Crystal & Symmetry & Functional & Result \\
\hline
LaBi3Fe4O12 & No. 161 & r2SCAN+U & volume of the conventional unit cell (hexagonal axes, Z = 6) 1490 Å³ \\
Li11Sr3 & No. 71 & r2SCAN+rVV10 & volume of the conventional unit cell 814.0 Å³; number of formula units Z 2 \\
ZnInAl & No. 11 & r2SCAN meta-GGA & volume of the conventional unit cell (6 atoms) 119.9 Å³; volume per atom 19.99 Å³ \\
TiV2W & Immm & HSE06 hybrid DFT & volume of the conventional unit cell (8 atoms) 117.4 Å³ \\
TiSi3O8 & No. 65 & GGA-PBE & volume of the conventional unit cell (24 atoms) 209.3 Å³ \\
CsCaPuF6 & No. 74 & r2SCAN+U & volume of the conventional unit cell 847.4 Å³; number of atoms in the cell 36 \\
Co2NiAl & No. 123 & DFT-LDA & volume of the conventional unit cell (4 atoms) 42.38 Å³ \\
Hg2Ge2P3Sb & C2 & r2SCAN meta-GGA & volume of the conventional unit cell 391.6 Å³; number of formula units Z 2 \\
Y5S6 & No. 12 & r2SCAN meta-GGA & volume of the conventional unit cell (22 atoms) 502.7 Å³ \\
half-Heusler GdPtBi & - & PET-OMat-S (machine-learned potential) & volume of the conventional unit cell 312.8 Å³; number of atoms in the cell 12 \\
Mg2MnAu3Sb3 & Imm2 & r2SCAN meta-GGA & volume of the conventional unit cell (18 atoms) 404.1 Å³; volume per atom 22.45 Å³ \\
MnCoPd6 & No. 123 & GGA-PBEsol & volume of the conventional unit cell (8 atoms) 112.1 Å³ \\